DFT results

With DFT-r2SCAN, we obtain for Ga2In2P3As [R3m] a conventional cell volume (hexagonal axes) of 566.2 Å³, a number of formula units Z of 3 and a volume per atom of 23.59 Å³. Calculations on B2 PtSc [Pm-3m] with MACE-MPA-0 (machine-learned potential) yield a unit-cell volume (2 atoms) of 35.79 Å³. With DFT-PBE, we obtain for Cd2HgZnS4 [P3m1] a volume of the conventional unit cell of 198.8 Å³, a number of formula units Z of 1 and a volume per atom of 24.85 Å³. Calculations on intermetallic TiVMn [Imma] with DFT-r2SCAN yield a unit-cell volume (Z = 4) of 172.7 Å³. With DFT (LDA), we obtain for Sn2Hg6Se7Te [Pm] a unit cell volume of 375.6 Å³ and a number of formula units Z of 1. With DFT-PBEsol, we obtain for MgZnTe2 [P-31m] a unit cell volume of 292.8 Å³ and a number of formula units Z of 3. Calculations on the strontium calcium silicide Sr2Ca3Si5 [Cmcm] with DFT-r2SCAN yield a unit-cell volume of 1011 Å³ and a number of formula units Z of 4. With MACE-MPA-0 (machine-learned potential), we obtain for Cu3Au-type Ir3Hf a unit cell volume of 62.68 Å³, a number of atoms in the cell of 4 and a volume per atom of 15.67 Å³. Calculations on the strontium copper fluoride SrCu2F6 [P2_1/c] with r2SCAN+rVV10 yield a volume of the conventional unit cell (36 atoms) of 446.4 Å³. Calculations on AgCrS2 [R-3m] with DFT-r2SCAN yield a cell volume V (hexagonal axes) of 235.0 Å³ and a number of atoms in the cell of 12. With PET-OMAD-S (machine-learned potential), we obtain for TaAuAgLiTe4 [P222] a cell volume V (8 atoms) of 254.5 Å³ and a volume per atom of 31.81 Å³. With r2SCAN+rVV10, we obtain for potassium iodoplatinate [R-3] a conventional cell volume (hexagonal axes, 27 atoms) of 1013 Å³. With vdW-DF3-opt1, we obtain for ZnCdMg2SeS3 [Cm] a conventional cell volume of 369.8 Å³ and a number of formula units Z of 2. With DFT-r2SCAN, we obtain for Ta2La2O7I2 [P4_2/m] a volume of the unit cell of 918.8 Å³, a number of atoms in the cell of 52 and a volume per atom of 17.67 Å³. With HSE12+SOC, we obtain for CuGeAsTe [R3m] a unit-cell volume (hexagonal axes) of 294.1 Å³ and a number of formula units Z of 3. With DFT-r2SCAN, we obtain for intermetallic LiInGa2 [P4/mmm] a cell volume of 73.48 Å³ and a number of atoms in the cell of 4.